formula & symmetry & system & theory & remark & result \\
\hline
Na2PaUS6 & P21/c & - & DFT-r2SCAN & - & energy above the convex hull 52 meV/atom; cohesive energy Ec 4.79 eV per atom; ρ 4.80 g/cm^3; formation enthalpy with spin-orbit coupling -1.634 eV per atom \\
Cs3Pm2BiSe6 & C2/m & - & r2SCAN+rVV10 & - & mh* (∥ b) 1.1 m₀; effective hole mass along a direction 5° from the a axis 1.1 m₀; hole eff. mass (5° from ab-plane normal) 7.3 m₀ \\
Nb2Ta2HfC5 & C2/m, monoclinic & - & MACE-MPA-0 (machine-learned potential) & - & Voigt–Reuss–Hill shear modulus 209.6 GPa; modulus of elasticity (Hill average) 521.3 GPa; Poisson's ratio (Hill) 0.244; polycrystalline longitudinal sound velocity 7.385 km s⁻¹; aggregate shear-wave velocity VS 4.299 km s⁻¹; elastic Debye temperature θD 628.8 K \\
ZnPt2O5 & Cc & - & DFT-HSE06 & - & calculated band gap Eg 2.18 eV \\
AlCd2AgTe4 & I-42m, tetragonal & Cd-on-Ag antisite defect & DFT-HSE06 & - & (+/0) thermodynamic transition level above the valence band edge 1.81 eV; (+/0) thermodynamic transition level below the conduction band edge 0.02 eV \\
U2YK3Te6 & C2/m, monoclinic & - & r2SCAN+rVV10 & - & electron effective mass me* along the a direction 0.35 m₀; electron effective mass along b 0.35 m₀; effective electron mass along c* 0.70 m₀ \\
Zn2Cu2La3Si4 & Immm, orthorhombic & - & DFT-r2SCAN & - & N_5d(EF) of La in states/(eV·La atom) 0.79; N_4f(EF) of La in states/(eV·La atom) 0.060; N_3d(EF) of Cu in states/(eV·Cu atom) 0.10; N_3d(EF) of Zn in states/(eV·Zn atom) 0.012; N_3p(EF) of Si in states/(eV·Si atom) 0.20 \\
SnLa5Te4 & I4/m, tetragonal & - & r2SCAN+rVV10 & - & heat of formation -1.71 eV per atom \\
La2Zr2O7 & Fd-3m & - & PBE0 & - & elastic stiffness constant C33 288 GPa; elastic stiffness constant C44 95.5 GPa; elastic stiffness constant C66 95.5 GPa \\
CuPdBr6 & C2/m, monoclinic & 2D slab, 1 layer & HSE12 & - & valence band maximum below the vacuum level 7.28 eV \\
MgBi2Ba3O9 & P-3m1, trigonal & - & DFT-HSE06 & - & calculated band gap Eg 0.70 eV \\
CaNiN (calcium nickel nitride) & P42/mmc, tetragonal & - & DFT-PBEsol & without LO-TO splitting & maximum zone-center phonon frequency (no LO-TO splitting) 866 cm⁻¹ \\
Pb2SrSiCl2 & Immm, orthorhombic & - & DFT (LDA) & - & volume per atom 28.8 A^3/atom \\
RbK2GeSe3 & C2/m & - & r2SCAN+rVV10 shifted to the HSE06 gap & - & principal refractive index at 589 nm (axis inclined 50° to c) 2.19; refractive index at 589 nm for light polarized along b 2.21; refractive index for 589 nm light polarised at an angle of 25° to the a-axis 2.25 \\
CdZrN2 & R-3m & - & MACE-MPA-0 (machine-learned potential) & - & elastic stiffness constant C11 312.2 GPa; elastic stiffness constant C12 137.1 GPa; elastic stiffness constant C13 103.0 GPa; elastic stiffness constant C33 214.4 GPa; elastic stiffness constant C44 2.33 GPa \\
La4Rh2In5 & P2/m & - & DFT-r2SCAN & - & intensity reflection coefficient at 450 nm 50 %; intensity reflection coefficient at 550 nm 54 %; intensity reflection coefficient at 633 nm 59 %; intensity reflection coefficient at 650 nm 60 % \\
RuNiMnGe & F-43m, cubic & - & DFT-r2SCAN & - & plasma energy 4.64 eV; root-mean-square Fermi velocity 6.36 ×10⁵ m/s; ρλ 15.8 ×10⁻¹⁶ Ω m²; degree of spin polarization of the current 100 % \\
Na3Mg2NpO6 & C2/m & - & r2SCAN+U & - & Mg–O nearest-neighbor distance 2.14 Å; Np–O nearest-neighbor distance 2.14 Å; Na–O nearest-neighbor distance 2.37 Å \\
Sr2Rh2GeSi & P4mm & - & DFT-PBEsol & - & reflectivity at 589 nm 44.49 %; n(589 nm) 2.094; imaginary refractive index (589 nm) 2.348; n(193 nm) 1.479; imaginary refractive index (193 nm) 1.388 \\
Ga2BaH2 & P-3m1, trigonal & electron carriers & r2SCAN+SOC & The undoped crystal's own electrons and holes change the coefficient by 10 μV/K or more up to 10²⁰ per cm³ at 300 K, up to 10²⁰ at 600 K and up to 10²⁰ at 900 K, and the second set's often at heavier doping and lower temperature too. Those values hang on the overlap, and on giving electrons and holes the same relaxation time. r2SCAN can close a real gap. HSE06 gives these bands no gap & maximum PF/τ at 300 K 5.2 ×10¹⁰ W/(m K² s); maximum PF/τ at 600 K 20 ×10¹⁰ W/(m K² s); maximum PF/τ at 900 K 41 ×10¹⁰ W/(m K² s) \\
Mo4Sc3 & I4/mmm, tetragonal & - & DFT-r2SCAN & - & optical dielectric constant (real part, 633 nm) 4.7; ε″(633 nm) 25 \\
Ba4SbBiO & I4mm, tetragonal & - & DFT-HSE06 & - & K0 33 GPa \\
Ni15CoGe4 & P4/mmm, tetragonal & - & DFT-r2SCAN & - & plasma energy 2.09 eV; root-mean-square Fermi velocity 1.83 ×10⁵ m/s; ρλ 26.1 ×10⁻¹⁶ Ω m²; ωp,min 1.49 eV; maximum plasma frequency 2.34 eV; ρ × λ (best axis) 21.1 ×10⁻¹⁶ Ω m² \\
AgCsO & I4/mmm, tetragonal & O-site N & DFT-HSE06 & - & (0/−) thermodynamic transition level above the valence band edge 2.39 eV; (0/−) thermodynamic transition level below the conduction band edge 0.36 eV \\
Os2Rb3Br9 & P63/mmc, hexagonal & - & r2SCAN+rVV10 & - & effective mass of electrons 3.30 m₀ \\
NiZrHf2 & P4/mmm, tetragonal & - & DFT-r2SCAN & - & electronic DOS at the Fermi energy 0.88 per eV per atom \\
As4Te3 & R-3m, rhombohedral & - & r2SCAN+D3(BJ) & - & average DOS within approximately ±0.2 eV of the Fermi level 0.082 states/eV per atom \\
Hf5Ru6Zn & Immm & - & DFT-r2SCAN & - & DOS(EF) (with SOC) 0.41 per eV per atom; cohesive energy including spin-orbit coupling 6.42 eV per atom \\
Ir2InO6 & P21/m, monoclinic & - & DFT-r2SCAN & - & stiffness coefficient c44 107 GPa; stiffness coefficient c55 92.7 GPa; stiffness coefficient c66 99.9 GPa; stiffness coefficient c15 0.8 GPa; stiffness coefficient c25 6.3 GPa; stiffness coefficient c35 -4.9 GPa \\
Al2Pt9Mn & P4/mmm, tetragonal & - & DFT-r2SCAN & - & average Bader volume of Mn 9.6 Å3; average Bader volume of Pt 17.5 Å3; average Bader volume of Al 5.1 Å3 \\
Nb6Mg3O11(0001) & P-3m1, trigonal & half a layer of Mg termination above Mg and 3 O, from the bulk band edges & DFT-HSE06 & - & surface electron affinity (EA) 2.03 eV \\
PtNa2Se2 & Cmc21, orthorhombic & Se-site Br, site 4a at 0 0.22 0.5 & r2SCAN with HSE06 band edges & - & (+/0) thermodynamic transition level above the valence band edge 1.02 eV; (+/0) thermodynamic transition level below the conduction band edge 0.80 eV \\